DFT results

Crystal	Space group	Functional	Remark	Result
Au2P3	C2/m	r2SCAN	-	cell volume V (20 atoms) 383.1 Å³; volume per atom 19.16 Å³
orthorhombic TaRhZn	#63	r2SCAN	-	cell volume V (Z = 8) 357.6 Å³; volume per atom 14.90 Å³
monoclinic HfMo₃C₂N₂	#12	r2SCAN	-	cell volume V (16 atoms) 172.6 Å³
orthorhombic Sr₂IrRuFe₂Sn₄	#21	HSEsol	doubtful	cell volume V 438.5 Å³; number of formula units Z 2
rock-salt tin monophosphide	-	PET-OMAD-S (machine-learned potential)	-	cell volume V 167.3 Å³; number of atoms in the cell 8
BiAl3O6	R3	r2SCAN	-	cell volume V (hexagonal axes) 299.5 Å³; number of formula units Z 3; volume per atom 9.985 Å³
tetragonal CaLa₃Bi₂	#115	r2SCAN+rVV10	-	cell volume V 204.5 Å³; number of formula units Z 1; volume per atom 34.09 Å³
orthorhombic ScGaO₃	#62	PBEsol	-	cell volume V (20 atoms) 200.4 Å³; volume per atom 10.02 Å³